Calculated properties

orthorhombic Al4SiC4 (space group Pnma), compare: mixture | RPBE against the same mixture relaxed again | RPBE reaction energy for formation from the competing phases 31 meV/atom